Calculated properties

According to DFT (r2SCAN), Ca<sub>4</sub>Ba<sub>5</sub> (#139) has a convex hull distance ΔE<sub>hull</sub> of 27 meV atom⁻¹, a cohesion energy of 2.03 eV per atom, a D(E<sub>F</sub>) of 1.10 per eV per atom, an unenhanced Sommerfeld coefficient γ of 23.31 mJ/(mol K²) and a mass density of 2.80 g cm⁻³.
At the DFT (r2SCAN) level, AuPd<sub>8</sub>As<sub>2</sub> (#12) shows a convex hull distance ΔE<sub>hull</sub> of 37 meV atom⁻¹, a cohesion energy of 4.08 eV per atom, a D(E<sub>F</sub>) of 0.41 per eV per atom, an unenhanced Sommerfeld coefficient γ of 10.7 mJ/(mol K²), a mass density of 11.32 g cm⁻³ and an energy of formation including the spin-orbit interaction of -0.261 eV per atom.
At the DFT (r2SCAN) level, Ga<sub>3</sub>Co<sub>2</sub>Zr (#63) shows a convex hull distance ΔE<sub>hull</sub> of 91 meV atom⁻¹, a cohesion energy of 4.26 eV per atom, a D(E<sub>F</sub>) of 0.49 per eV per atom, an unenhanced Sommerfeld coefficient γ of 6.90 mJ/(mol K²) and a mass density of 7.94 g cm⁻³.
According to DFT (r2SCAN), YIr2GaSi (P4/nmm) has a convex hull distance ΔE<sub>hull</sub> of 0.0 meV atom⁻¹, a cohesion energy of 6.22 eV per atom, a D(E<sub>F</sub>) of 0.54 per eV per atom, an unenhanced Sommerfeld coefficient γ of 6.35 mJ/(mol K²), a mass density of 11.09 g cm⁻³ and an energy of formation including the spin-orbit interaction of -1.028 eV per atom.